Calculated properties

* CuGeLa₃S₇ in No. 173: DFT-r2SCAN vibrational entropy at 50 K 38 J/(mol K), vibrational entropy at 100 K 122 J/(mol K), vibrational entropy at 200 K 270 J/(mol K), vibrational entropy at 298 K 376 J/(mol K), vibrational entropy at 600 K 575 J/(mol K), vibrational entropy at 1000 K 726 J/(mol K)
* pyrite FeS2 in Pa-3: DFT-r2SCAN vibrational entropy at 50 K 0.9 J/(mol K), vibrational entropy at 100 K 6.6 J/(mol K), vibrational entropy at 200 K 29.7 J/(mol K), vibrational entropy at 298 K 51.6 J/(mol K), vibrational entropy at 600 K 98.1 J/(mol K), vibrational entropy at 1000 K 135.0 J/(mol K); vs measured: standard entropy = 52.9 J/(mol K) (pyrite, 298 K)
* ordered SnSe₀.₅S₀.₅ in No. 31: r2SCAN+rVV10 vibrational entropy at 50 K 14.8 J/(mol K), vibrational entropy at 100 K 35.4 J/(mol K), vibrational entropy at 200 K 64.6 J/(mol K), vibrational entropy at 298 K 83.4 J/(mol K), vibrational entropy at 600 K 117.6 J/(mol K), vibrational entropy at 1000 K 142.8 J/(mol K)
* GeHfS₄ in No. 36: r2SCAN+rVV10 vibrational entropy at 50 K 15.6 J/(mol K), vibrational entropy at 100 K 49.8 J/(mol K), vibrational entropy at 200 K 117.0 J/(mol K), vibrational entropy at 298 K 168.0 J/(mol K), vibrational entropy at 600 K 265.8 J/(mol K), vibrational entropy at 1000 K 340.8 J/(mol K)
* Co₂O₇Pt₂ in No. 227: r2SCAN+U vibrational entropy at 50 K 11 J/(mol K), vibrational entropy at 100 K 48 J/(mol K), vibrational entropy at 200 K 134 J/(mol K), vibrational entropy at 298 K 208 J/(mol K), vibrational entropy at 600 K 371 J/(mol K), vibrational entropy at 1000 K 504 J/(mol K)
* Mg2Te3 in C2/c: r2SCAN+rVV10 vibrational entropy at 50 K 35.5 J/(mol K), vibrational entropy at 100 K 85.0 J/(mol K), vibrational entropy at 200 K 157.0 J/(mol K), vibrational entropy at 298 K 203.5 J/(mol K), vibrational entropy at 600 K 289.0 J/(mol K), vibrational entropy at 1000 K 352.0 J/(mol K)
* Ba5SnTe6 in C2/m: r2SCAN+rVV10 vibrational entropy at 50 K 137 J/(mol K), vibrational entropy at 100 K 301 J/(mol K), vibrational entropy at 200 K 496 J/(mol K), vibrational entropy at 298 K 612 J/(mol K), vibrational entropy at 600 K 820 J/(mol K), vibrational entropy at 1000 K 973 J/(mol K)
* CrGaO₆V₂ in No. 146: r2SCAN+U vibrational entropy at 50 K 4 J/(mol K), vibrational entropy at 100 K 26 J/(mol K), vibrational entropy at 200 K 92 J/(mol K), vibrational entropy at 298 K 157 J/(mol K), vibrational entropy at 600 K 305 J/(mol K), vibrational entropy at 1000 K 426 J/(mol K)